MgAg(100)/SiC(110) [F-43m] interface
functional: r2SCAN+rVV10
minimum interfacial distance: 2.14 angstrom
interface dipole (ID): -1.71 eV

HgZn<sub>4</sub>STe<sub>4</sub> [R3m], +1% uniaxial strain along [1-100]
functional: PBEsol
strain energy E<sub>s</sub>: 0.411 meV atom⁻¹
uniaxial tensile stress (negative in compression): 0.514 GPa

CaSn(BO3)2 [R-3], at 600 K
functional: r2SCAN
lattice thermal conductivity κ<sub>L</sub>: 5.4 W/(m K)
monoisotopic lattice thermal conductivity: 5.5 W/(m K)
lattice thermal conductivity including grain-boundary scattering (100 nm grains): 4.1 W/(m K)
lattice heat diffusivity: 1.7 mm²/s
C<sub>V</sub>: 3.18 MJ/(m³ K)
heat-capacity-weighted anharmonic linewidth (% of frequency): 2.7

Fe6Co [R-3]
functional: r2SCAN
calculated density: 8.08 g/cm³

rutile HfO<sub>2</sub>, Ta-on-Hf substitution
functional: r2SCAN with HSE06 band edges
ε(2-/3-) − E<sub>v</sub>: 5.21 eV
E<sub>c</sub> − ε(2-/3-): 0.42 eV

Sr2Pd4In3 [Cmce]
functional: r2SCAN
ε′(633 nm): -8.4
optical dielectric constant (imaginary part, 633 nm): 12

C<sub>8</sub>H<sub>20</sub>CdI<sub>4</sub>N<sub>2</sub> [P2/c]
functional: r2SCAN+rVV10
electric field gradient (EFG) V<sub>zz</sub> at nitrogen nuclei: -0.56 ×10²¹ V/m²
N-site field-gradient asymmetry parameter: 0.73
magnitude of the N quadrupole coupling constant: 0.277 MHz
maximum nitrogen nuclear quadrupole resonance (NQR) frequency: 0.258 MHz
electric field gradient (EFG) V<sub>zz</sub> at cadmium nuclei: 3.21 ×10²¹ V/m²
Cd-site field-gradient asymmetry parameter: 0.33

Li<sub>4</sub>Cu<sub>3</sub>FeO<sub>8</sub> [R-3m]
functional: r2SCAN+U
hole effective mass in the ab plane: 2.1 mₑ